First-principles data

Within GGA-PBEsol, NbC (#38) is found to have a conventional cell volume of 45.38 Å³ and a number of atoms in the cell of 4.
Cs2ZnBr4 (#62) was studied in r2SCAN meta-GGA, where its conventional cell volume equals 1084 Å³ and its number of atoms in the cell equals 28.
YNiH6 (R-3m) was studied in r2SCAN meta-GGA, where its conventional cell volume (hexagonal axes) equals 186.5 Å³ and its number of formula units Z equals 3.
Within PET-OMAD-S (machine-learned potential), Na2InCl3 (#164) is found to have a conventional cell volume (Z = 1) of 148.4 Å³ and a volume per atom of 24.74 Å³.
Within PBE+U, SrScCrO4 (#62) is found to have a conventional cell volume (Z = 4) of 469.0 Å³ and a volume per atom of 16.75 Å³.
ScInO3 (#194) was studied in r2SCAN meta-GGA, where its conventional cell volume (10 atoms) equals 129.2 Å³.
Sr2La2P3H (#123) was studied in HSE06 hybrid DFT, where its conventional cell volume equals 218.2 Å³ and its number of atoms in the cell equals 8.
NiMnVO5 (#15) was studied in PBE+U, where its conventional cell volume (Z = 4) equals 397.1 Å³ and its volume per atom equals 12.41 Å³.
La2InCu (#225) was studied in BEEF-vdW, where its conventional cell volume equals 463.6 Å³ and its number of formula units Z equals 4.
Within HSE06 hybrid DFT, Ra2Be4AsP3 (#38) is found to have a conventional cell volume of 381.8 Å³, a number of formula units Z of 2 and a volume per atom of 19.09 Å³.
CdZn2STeSe (Cm) was studied in vdW-DF-C09, where its conventional cell volume (Z = 4) equals 613.7 Å³.
Within HSE06+D3, C14H24Si2 (#12) (remark: doubtful: two programs disagree under rVV10) is found to have a conventional cell volume of 781.1 Å³ and a number of atoms in the cell of 80.
Within r2SCAN meta-GGA, BaReOs3Si4 (#8) is found to have a conventional cell volume (Z = 2) of 314.8 Å³ and a volume per atom of 17.49 Å³.
Within r2SCAN+SOC, Mg4RhPd2Au (#166) is found to have a conventional cell volume (hexagonal axes, 24 atoms) of 378.1 Å³.
Within vdW-DF-cx, La2PtO4 (#139) is found to have a conventional cell volume of 208.6 Å³, a number of formula units Z of 2 and a volume per atom of 14.90 Å³.
V2AsC (P63/mmc) was studied in GGA-PBEsol, where its conventional cell volume equals 92.19 Å³ and its number of formula units Z equals 2.
TiVCu2Ge4 (#99) was studied in GGA-PBEsol, where its conventional cell volume (Z = 1) equals 113.0 Å³.
Within r2SCAN meta-GGA, Al7IrW12O48 (#1) is found to have a conventional cell volume of 1063 Å³, a number of atoms in the cell of 68 and a volume per atom of 15.63 Å³.
Within r2SCAN meta-GGA, tetragonal CsPb2Br5 (#140) is found to have a conventional cell volume of 1130 Å³ and a number of atoms in the cell of 32.
ZrNbN2 (#123) was studied in PET-OMat-S (machine-learned potential), where its conventional cell volume equals 46.28 Å³ and its number of formula units Z equals 1.
Within GGA-PBEsol, LaPdZn2Si (#44) is found to have a conventional cell volume of 183.0 Å³, a number of formula units Z of 2 and a volume per atom of 18.30 Å³.
Within HSE06 hybrid DFT, Y4Bi2AsTe (P2/m) is found to have a conventional cell volume of 231.2 Å³ and a number of atoms in the cell of 8.
TaNbAs2 (P3m1) was studied in r2SCAN meta-GGA, where its conventional cell volume equals 149.5 Å³ and its number of atoms in the cell equals 8.
Within GGA-PBEsol, Au3Sn2Cu2Al2 (P3m1) is found to have a conventional cell volume of 164.2 Å³ and a number of atoms in the cell of 9.